DFT results

Nb$_2$Ni$_9$Au (P4/mmm) by r²SCAN => theoretical E$_g$^SOC 0.00 eV
PtAl4Si (R-3m) by r²SCAN => theoretical E$_g$^SOC 0.00 eV
Au$_2$Ga$_2$Al (P6$_3$/mmc) by r²SCAN => theoretical E$_g$^SOC 0.00 eV
Sr$_5$Mg$_2$Sb$_5$F (Cmcm) by r2SCAN+rVV10 => theoretical E$_g$^SOC 0.00 eV
BaW$_{0.35}$Mo$_{0.65}$O$_4$ (I4$_1$/a), substitutionally disordered alloy by HSE06 => theoretical E$_g$^SOC 5.63 eV, theoretical band gap bowing parameter 0.96 eV
LiTl$_3$Sb$_2$S$_6$ (C2/m) by HSE06 => theoretical E$_g$^SOC 0.00 eV
Sn6P2TeSe3 (C2/m) by r2SCAN+rVV10 => theoretical E$_g$^SOC 0.00 eV
Remeika phase Tb$_3$Co$_4$Sn$_{13}$ by r²SCAN (remark: 4f levels left out) => theoretical E$_g$^SOC 0.00 eV
Ti$_4$Au$_3$Al$_2$ (C2/m) by r²SCAN => theoretical E$_g$^SOC 0.00 eV
Ba$_4$Ru$_3$OsO$_{12}$ (R$\bar{3}$m) by r²SCAN => theoretical E$_g$^SOC 0.00 eV
K$_4$AcPu$_3$O$_{12}$ (I4/mmm) by r²SCAN => theoretical E$_g$^SOC 0.22 eV
YPd$_4$AuAl$_2$ (I4/mmm) by r²SCAN => theoretical E$_g$^SOC 0.00 eV
Ba$_8$SrCa$_3$W$_4$O$_{24}$ (P$\bar{1}$) by HSE06 => theoretical E$_g$^SOC 4.34 eV
Yb5Rh4Ge10 (P4/mbm) by r²SCAN => theoretical E$_g$^SOC 0.00 eV
Rb$_4$U$_3$Se$_{10}$ (I4/mmm) by r2SCAN+rVV10 => theoretical E$_g$^SOC 0.00 eV
Mg$_3$Ir$_4$Ge$_4$ (Immm) by r²SCAN => theoretical E$_g$^SOC 0.00 eV